First-principles data

[r²SCAN] Cu3Ir4 in I4/mmm, no. 139: calculated density = 17.16 g cm⁻³, mean distance to the closest neighbouring atom = 2.606 angstrom, cell length a = 2.714 angstrom, lattice parameter c = 25.22 angstrom, avg. NN distance at the Cu site (12 neighbors) = 2.641 angstrom
[r2SCAN+U] YCoW2O8 in P2, no. 3: calculated density = 7.48 g cm⁻³, energy above the lowest-energy combination of other phases = 38 meV/atom
[r2SCAN+rVV10] Tl4TiS4 in P21/m: calculated density = 6.58 g cm⁻³, energy above the lowest-energy combination of other phases = 22 meV/atom, E_coh per atom = 3.77 eV/atom
[r²SCAN] Hf5Al3N in P63/mcm, no. 193: calculated density = 10.33 g cm⁻³, energy above the lowest-energy combination of other phases = 50 meV/atom, E_coh per atom = 6.01 eV/atom, DOS at the Fermi level = 0.56 per eV per atom